First-principles data

Task: estimate the r2SCAN+U result for orthorhombic FeLiO9P3 (P212121, No. 19).
Answer: energy above the convex hull 0.0 meV per atom and ρ 3.15 g/cm³

Task: estimate the GAM result for triclinic elemental nitrogen (P-1, No. 2) (under uniaxial strain of +0.75% in the [010] direction).
Answer: effective mass of electrons 1.36 m0

Task: estimate the DFT-r2SCAN result for CaCF (C2/m).
Answer: single-crystal elastic constant C11 116 GPa, single-crystal elastic constant C12 43.2 GPa, single-crystal elastic constant C13 58.1 GPa, single-crystal elastic constant C22 113 GPa, single-crystal elastic constant C23 39.4 GPa and single-crystal elastic constant C33 108 GPa

Task: estimate the r2SCAN+rVV10 result for tetragonal LaSSb (P4/nmm, No. 129).
Answer: ε2^inter(3 eV) 6.4 and ε2^inter(5 eV) 11

Q: What does DFT-r2SCAN give for rhombohedral Al8Ca3Sc (R3m, No. 160)?
A: The average interband dielectric loss factor ε″ over the 800–2500 nm band is 35.

Q: What does r2SCAN + SOC give for p-type carriers in trigonal Ba3STe2 (P-3m1, No. 164)?
A: The (S²σ/τ)_max at T = 300 K subject to abs(S) ≥ 100 μV/K is 3.1 ×10¹⁰ W/(m K² s) and the (S²σ/τ)_max at T = 600 K subject to abs(S) ≥ 100 μV/K is 12 ×10¹⁰ W/(m K² s).

Q: What does DFT-r2SCAN give for monoclinic Cu2Li2O6Po (C2/m, No. 12)?
A: The formation energy from the elements is -1.1 eV/atom.

Q: What does DFT-r2SCAN give for the (02-1) facet of triclinic Ni7PdSi8 (P-1, No. 2) (non-spin-polarized)?
A: The surface energy σ is 1.8 J/m².

Experimentally, Li2O (Pnma) has a bulk modulus of 188 GPa (anti-cottunite).
Q: What does DFT-r2SCAN give for anticotunnite dilithium oxide?
A: The bulk modulus is 81 GPa.

Q: What does PET-MAD-S 1.6 (machine-learned potential) give for monoclinic Ag2Au2BaSe8Sn2Sr (P2, No. 3) ((001) plane strained biaxially by +2%)?
A: The strain energy per atom is 2.860 meV per atom and the mean in-plane stress (negative in compression) is 0.820 GPa.

Task: estimate the r2SCAN with HSE06 band edges result for a native zinc interstitial (Zn(i)) in cubic MgS4Zn3 (P-43m, No. 215) (defect formation energy minimized over growth conditions) (remark: further charges may be stable).
Answer: E_form (EF at midgap) 1.73 eV

Q: What does DFT-r2SCAN give for CaZrS3 (Pnma) (at 600 K)?
A: The median phonon MFP for thermal transport is 6.5 nm, the median group speed of heat-conducting phonon modes is 2.7 km s⁻¹ and the κ-weighted median phonon relaxation time is 2.3 ps.

Q: What does DFT-r2SCAN give for hexagonal Sc11Y (P6/mmm, No. 191)?
A: The Drude plasma frequency is 1.61 eV, the √⟨v_F²⟩ is 1.59 ×10⁵ m/s, the interconnect figure of merit ρλ is 33.8 ×10⁻¹⁶ Ω m², the min. plasma freq. is 0.96 eV, the largest principal value of ωp is 2.43 eV and the product of resistivity and electron mean free path along the most favourable axis is 15.8 ×10⁻¹⁶ Ω m².

Task: estimate the DFT-HSE06 result for K2HfF6 (C2/c).
Answer: calculated bandgap 8.8 eV

Q: What does a learned potential, at 300 K with vibrations, on a structure that the potential relaxed and DFT didn't give for Ag3CuTeS (P21)?
A: The finite-temperature volume V at 300 K (MLIP, vibrations included) is 20.03 A^3/atom.

Q: What does r2SCAN+rVV10 give for YMnInSe3 (P21/m)?
A: The Y 4d PDOS per atom integrated over occupied states is 1.8, the Mn 3d PDOS per atom integrated over occupied states is 5.4, the DOS-weighted average of E − E_VBM over occupied Mn 3d states is -3.13 eV, the In 5s PDOS per atom integrated over occupied states is 1.9, the DOS-weighted average of E − E_VBM over occupied In 5s states is -3.15 eV and the In 5p PDOS per atom integrated over occupied states is 1.0.

Task: estimate the r2SCAN+rVV10 result for Ba3P4 (Fdd2).
Answer: electron effective mass for density of states calculations 0.87 m0, effective density of states in the conduction band at 300 K 2e+19 cm^-3, energy separation to the next conduction band 0.00 eV, mh 0.96 m0, hole DOS effective mass 0.91 m0 and effective valence band density of states (300 K) 2.2e+19 cm^-3

Q: What does DFT-r2SCAN give for orthorhombic TaW5 (Cmmm, No. 65)?
A: The ε2^inter(0.5 eV) is 37, the ε2^inter(0.75 eV) is 28, the ε2^inter(1 eV) is 35, the ε2^inter(1.25 eV) is 34, the ε2^inter(1.5 eV) is 30 and the ε2^inter(2 eV) is 23.

Task: estimate the r2SCAN+U result for MgScMoO4 (Imma).
Answer: rms displacement of Mg along the a axis at 298 K 0.073 angstrom, Mg rms displacement from equilibrium along b, ⟨u_b²⟩^(1/2), at 298 K 0.072 angstrom, root-mean-square displacement of magnesium along the c axis at 298 K 0.072 angstrom, rms displacement of Sc along the a axis at 298 K 0.061 angstrom, Sc rms displacement from equilibrium along b, ⟨u_b²⟩^(1/2), at 298 K 0.071 angstrom and root-mean-square displacement of scandium along the c axis at 298 K 0.067 angstrom

Q: What does DFT-r2SCAN give for FeRhPt3 (Cmcm)?
A: The on-site magnetic moment m_Fe is 3.49 μB and the on-site magnetic moment m_Rh is 0.93 μB.

Task: estimate the DFT-r2SCAN result for hexagonal SnTi2 (P63/mmc, No. 194).
Answer: mean atoms-in-molecules (AIM) basin volume for Ti 13.5 Å^3 and mean atoms-in-molecules (AIM) basin volume for Sn 27.5 Å^3

Task: estimate the DFT-r2SCAN result for Hf3Co8Ni (R3m).
Answer: single-crystal elastic constant C11 269 GPa, single-crystal elastic constant C12 142 GPa, single-crystal elastic constant C13 128 GPa, single-crystal elastic constant C33 304 GPa, single-crystal elastic constant C44 55.9 GPa and single-crystal elastic constant C14 -3.8 GPa

Task: estimate the rev-vdW-DF2 result for NaCl-type ytterbium(III) phosphide.
Answer: magnetic moment 0.0 μB/atom

Q: What does DFT-r2SCAN give for hexagonal strontium digallide (P6/mmm, No. 191)?
A: The maximum phonon energy is 28 meV.

Task: estimate the r2SCAN shifted to the HSE06 gap result for MgMn5Se6 (C2/m).
Answer: static refractive index n(0) 2.77, optical permittivity ε_opt 7.68, refractive index n (λ = 589 nm) 3.01, static electronic birefringence 0.034, birefringence at 589 nm 0.077 and photon energy hν at the 1 per micron onset of direct absorption 2.79 eV

Task: estimate the r2SCAN+rVV10 and r2SCAN result for trigonal As2S6SnTl2 (P-3, No. 147).
Answer: effective LO phonon energy ħω_LO 20 meV

Task: estimate the DFT-r2SCAN result for tetragonal CuHfPdPt (I-4m2, No. 119).
Answer: Hf quadrupolar asymmetry parameter ηQ 0.00, Pd-site Vzz 4.58 ×10²¹ V/m² and Pd quadrupolar asymmetry parameter ηQ 0.00

Task: estimate the DFT-r2SCAN result for tetragonal CoRuSc (P4122, No. 91).
Answer: mean atomic volume 15 A^3/atom

Q: What does MS0 give for tetragonal Lu3Ni2Pd (P4/mmm, No. 123) ((100) plane strained biaxially by -2%)?
A: The calculated bandgap is 0.0 eV.

Q: What does DFT-r2SCAN give for hexagonal Ba3HfIr2O9 (P63/mmc, No. 194)?
A: The NN Ir–O separation is 2.01 angstrom, the NN Hf–O separation is 2.07 angstrom and the NN Ba–O separation is 2.83 angstrom.

Q: What does DFT-r2SCAN give for a neutral magnesium antisite on the lanthanum site (MgLa) in trigonal LaMgNi2Si2 (P-3m1, No. 164) (24-atom supercell, elemental reference states)?
A: The ΔEf is 2.6 eV.

Q: What does r2SCAN with HSE06 band edges give for a nitrogen-on-oxygen substitution (NO) in orthorhombic Mo2O11P2 (Pnma, No. 62) (Wyckoff position 4c at (0.41, 0.25, 0.86))?
A: The zero-phonon line energy E_ZPL for capture of a hole by the defect with charge -1 is 2.21 eV.